Computed values

Task: estimate the HSE06 with spin–orbit coupling result for conduction-band electrons in triclinic ZnIn2TeS3 in P1.
Answer: maximum PF/τ at 900 K with a Seebeck coefficient of at least 100 μV/K in magnitude 9.0 ×10¹⁰ W/(m K² s)

Q: What does r2SCAN meta-GGA give for monoclinic CaZrFe2Si2C in Cm?
A: The plasma frequency is 1.24 eV, the rms electron group velocity at EF is 1.56 ×10⁵ m/s, the product of resistivity and mean free path is 53.5 ×10⁻¹⁶ Ω m², the lowest plasma frequency ωp is 0.99 eV, the maximum plasma energy ħω_p is 1.37 eV and the ρ × λ (best axis) is 45.5 ×10⁻¹⁶ Ω m².

Task: estimate the r2SCAN meta-GGA result for rhombohedral Ba3Mo2O6N2 in R-3m.
Answer: average Ba Bader charge 1.62 e, average Mo Bader charge 2.44 e, average O Bader charge -1.20 e and average N Bader charge -1.26 e

Task: estimate the r2SCAN+rVV10 result for a V2AlC(0001)/Pa(110) junction.
Answer: work of separation 4.39 J m⁻², shortest interatomic distance across the interface 2.54 angstrom and CPD 1.43 eV

Q: What does r2SCAN meta-GGA give for tetragonal Sc5Mg4Pt4 in I4/m?
A: The theoretical band gap including spin-orbit coupling is 0.00 eV.

Q: What does r2SCAN with HSE06 band edges give for a Ni dopant on a Ga site in monoclinic RbGaCr2O8 in C2/m?
A: The zero-phonon line for electron capture in charge state 0 is 2.01 eV, the relaxation energy E_rel (electron capture, initial charge 0) is 0.79 eV, the average phonon energy ⟨ħω⟩ for electron trapping at a defect of charge 0 is 81 meV, the HR factor S, lower limit (e⁻ capture, charge state 0) is 9.7, the classical activation energy for non-radiative electron capture by a centre of charge 0 is 0.48 eV and the PL band maximum ħω_max for radiative capture of a CBM electron in charge state 0 is 1.22 eV.

Q: What does PBE+U give for AgCoTiO4 in Pnma?
A: The heat of formation is -1.90 eV per atom.

Q: What does r2SCAN+rVV10 give for monoclinic Pd(NO3)2·2H2O in P2_1/c?
A: The first-order pressure coefficient of the electronic gap is -3.9 meV/GPa, the theoretical slope of Eg versus the natural logarithm of volume is 0.10 eV, the theoretical direct band gap deformation potential ∂Eg,dir/∂ln V is 0.26 eV and the bulk modulus of elasticity is 24.7 GPa.

Q: What does r2SCAN+rVV10 give for tetragonal Ca4Ni3Bi8 in P-4m2?
A: The Ca 3d contribution to N(EF) in states per eV per Ca atom is 0.40, the Ni 3d contribution to N(EF) in states per eV per Ni atom is 0.71, the Bi 6s contribution to N(EF) in states per eV per Bi atom is 0.022 and the Bi 6p contribution to N(EF) in states per eV per Bi atom is 0.58.

Q: What does r2SCAN+rVV10 shifted to the HSE06 gap give for orthorhombic Na2TlNbS4 in Fmm2?
A: The photon energy at which the direct absorption coefficient reaches 1 μm⁻¹ is 2.76 eV, the theoretical absorption threshold measured from the band-gap energy is 0.09 eV, the photon energy at which the direct absorption coefficient reaches 10 μm⁻¹ is 2.83 eV, the direct absorption coefficient at 589 nm is 0.00 per μm and the theoretical maximum power conversion efficiency of a 0.5 μm thick solar cell from direct absorption is 7.4 %.

Q: What does r2SCAN+rVV10 give for triclinic KH2TeCl8 in P-1?
A: The cell volume per atom is 26.7 Å^3/atom.

Task: estimate the r2SCAN meta-GGA result for trigonal Co2Ir in P-3m1.
Answer: magnetization M 0.00 μB/atom